Simulation summary

| formula | space group | functional | remark | result |
|---|---|---|---|---|
| trigonal IrTi3Sc2O12 | P321, No. 150 | r2SCAN+U | the magnetic order is undecided | total spin moment per formula unit 1.00 μB |
| B19 IrMo | - | DFT-LDA | - | net moment 0.00 μB/formula unit |
| cubic Ni6MnGe | Fm-3m, No. 225 | r²SCAN | - | net moment per formula unit 6.38 μB |
| tetragonal SnMgPuH | P4/nmm, No. 129 | r²SCAN | - | net magnetic moment 0.00 μB/formula unit |
| monoclinic Co2Cu3Li8O10 | Cm, No. 8 | PBE+U | another spin order may be lower | net moment per formula unit 0.99 μB |
| tetragonal Ga2ZnCa5 | I4/mcm, No. 140 | r²SCAN | - | net magnetic moment 0.83 μB per formula unit |
| cubic PtZr2 | Fd-3m, No. 227 | r²SCAN | - | net moment 0.00 μB/formula unit |
| hexagonal Hg2Gd | P6/mmm, No. 191 | r²SCAN | - | total magnetic moment 7.6 μB/formula unit |